DFT results

Ba2MgSn3 [Cm]
functional: DFT-r2SCAN
unit cell volume: 424.8 Å³
number of atoms in the cell: 12

Tl3InTiGeO10 [Pmc21]
functional: DFT-HSE06
unit cell volume: 391.4 Å³
number of formula units Z: 2